Simulation summary

We ran hybrid DFT (HSE06) on the (001) face of tetragonal Cu$_2$FeSnS$_4$ (copper iron tin sulphide) (space group I$\bar{4}$2m) (top layer a half layer of Cu, then 2 S, from the bulk band edges) and found that its CBM depth below vacuum is 4.01 eV.

We ran DFT (r2SCAN) on tetragonal TaAuZn$_2$ (space group P4mm) and found that its resistivity–mean free path product along the worst axis is 20.9 ×10⁻¹⁶ Ω m².

When rhombohedral ZnAlPSe (space group R3m) is calculated with DFT (r2SCAN), the ρ is 3.91 g/cm³, the ΔE vs. competing phases is 9 meV/atom and the cohesive energy of the solid is 3.53 eV per atom.

We ran r²SCAN with HSE06 band edges on H$_{i}$ in rhombohedral ZnAl$_{10}$O$_{16}$ (space group R3m) (under the most favorable growth conditions for the defect) (remark: further charges may be stable) and found that its formation energy with the Fermi level at midgap is 0.63 eV.